DFT results

crystal, symmetry, functional, result
Hf2SnC MAX phase, P63/mmc, r2SCAN, rms displacement along one axis at 0 K (Hf) 0.027 Å; rms displacement along one axis at 0 K (Sn) 0.037 Å; rms displacement along one axis at 0 K (C) 0.052 Å
Sc2Hf3N4, P-3m1, r2SCAN, rms displacement along one axis at 0 K (Sc) 0.038 Å; rms displacement along one axis at 0 K (Hf) 0.027 Å; rms displacement along one axis at 0 K (N) 0.051 Å
oP10-FeB4, -, r2SCAN, rms displacement along one axis at 0 K (Fe) 0.035 Å; rms displacement along one axis at 0 K (B) 0.053 Å
AlOF, #62, r2SCAN, rms displacement along one axis at 0 K (Al) 0.043 Å; rms displacement along one axis at 0 K (O) 0.051 Å; rms displacement along one axis at 0 K (F) 0.058 Å
NdNi2Ge2, I4/mmm, r2SCAN, rms displacement along one axis at 0 K (Nd) 0.034 Å; rms displacement along one axis at 0 K (Ni) 0.047 Å; rms displacement along one axis at 0 K (Ge) 0.041 Å
HfNb3O6, R-3, r2SCAN, rms displacement along one axis at 0 K (Hf) 0.027 Å; rms displacement along one axis at 0 K (Nb) 0.030 Å; rms displacement along one axis at 0 K (O) 0.053 Å
MnAl2TeO8, Cmmm, r2SCAN+U, rms displacement along one axis at 0 K (Mn) 0.033 Å; rms displacement along one axis at 0 K (Al) 0.043 Å; rms displacement along one axis at 0 K (Te) 0.026 Å; rms displacement along one axis at 0 K (O) 0.050 Å
PdGeS, Pca21, r2SCAN, rms displacement along one axis at 0 K (Pd) 0.033 Å; rms displacement along one axis at 0 K (Ge) 0.038 Å; rms displacement along one axis at 0 K (S) 0.046 Å
Bi2Te2S, #160, r2SCAN+rVV10, rms displacement along one axis at 0 K (Bi) 0.038 Å; rms displacement along one axis at 0 K (Te) 0.040 Å; rms displacement along one axis at 0 K (S) 0.058 Å
Ti7O13, P-1, r2SCAN+U, rms displacement along one axis at 0 K (Ti) 0.040 Å; rms displacement along one axis at 0 K (O) 0.054 Å
AuS, #12, r2SCAN+rVV10, rms displacement along one axis at 0 K (Au) 0.037 Å; rms displacement along one axis at 0 K (S) 0.049 Å
V4SiSe8, #216, r2SCAN, rms displacement along one axis at 0 K (V) 0.044 Å; rms displacement along one axis at 0 K (Si) 0.047 Å; rms displacement along one axis at 0 K (Se) 0.041 Å
spinel Cr2ZnO4, -, r2SCAN+U, rms displacement along one axis at 0 K (Zn) 0.039 Å; rms displacement along one axis at 0 K (Cr) 0.035 Å; rms displacement along one axis at 0 K (O) 0.049 Å
Pb3Li14Rb2O14, #71, r2SCAN, rms displacement along one axis at 0 K (Rb) 0.054 Å; rms displacement along one axis at 0 K (Li) 0.080 Å; rms displacement along one axis at 0 K (Pb) 0.028 Å; rms displacement along one axis at 0 K (O) 0.059 Å
Ba2Ca2Sb2O, I4/mmm, r2SCAN+rVV10, rms displacement along one axis at 0 K (Ba) 0.040 Å; rms displacement along one axis at 0 K (Ca) 0.052 Å; rms displacement along one axis at 0 K (Sb) 0.039 Å; rms displacement along one axis at 0 K (O) 0.066 Å
CuMn3Sn2S8, R3m, r2SCAN, rms displacement along one axis at 0 K (Cu) 0.050 Å; rms displacement along one axis at 0 K (Mn) 0.050 Å; rms displacement along one axis at 0 K (Sn) 0.039 Å; rms displacement along one axis at 0 K (S) 0.053 Å
SnAgLa3S7, #173, r2SCAN, rms displacement along one axis at 0 K (Ag) 0.046 Å; rms displacement along one axis at 0 K (La) 0.037 Å; rms displacement along one axis at 0 K (Sn) 0.038 Å; rms displacement along one axis at 0 K (S) 0.053 Å
V2Tm2O7, #227, r2SCAN+U, rms displacement along one axis at 0 K (Tm) 0.035 Å; rms displacement along one axis at 0 K (V) 0.041 Å; rms displacement along one axis at 0 K (O) 0.056 Å
Ba3As2O8, #166, r2SCAN, rms displacement along one axis at 0 K (Ba) 0.039 Å; rms displacement along one axis at 0 K (As) 0.036 Å; rms displacement along one axis at 0 K (O) 0.066 Å
V2Si2O7, #227, r2SCAN+U, rms displacement along one axis at 0 K (V) 0.043 Å; rms displacement along one axis at 0 K (Si) 0.037 Å; rms displacement along one axis at 0 K (O) 0.048 Å
ZrRuP, Pnma, r2SCAN, rms displacement along one axis at 0 K (Zr) 0.035 Å; rms displacement along one axis at 0 K (Ru) 0.033 Å; rms displacement along one axis at 0 K (P) 0.044 Å
Sn2La2O7 pyrochlore, -, r2SCAN, rms displacement along one axis at 0 K (La) 0.033 Å; rms displacement along one axis at 0 K (Sn) 0.029 Å; rms displacement along one axis at 0 K (O) 0.056 Å
MgZnSe2, Pmc21, r2SCAN+rVV10, rms displacement along one axis at 0 K (Mg) 0.060 Å; rms displacement along one axis at 0 K (Zn) 0.050 Å; rms displacement along one axis at 0 K (Se) 0.045 Å
RhKCs2F6, #225, r2SCAN, rms displacement along one axis at 0 K (Cs) 0.047 Å; rms displacement along one axis at 0 K (K) 0.054 Å; rms displacement along one axis at 0 K (Rh) 0.036 Å; rms displacement along one axis at 0 K (F) 0.072 Å